Computed values

Q: What does HSE06 with spin-orbit coupling where it matters, over all directions give for PrLuO3 perovskite (remark: without spin-orbit coupling)?
A: The electron effective mass m* is 0.68 m_0.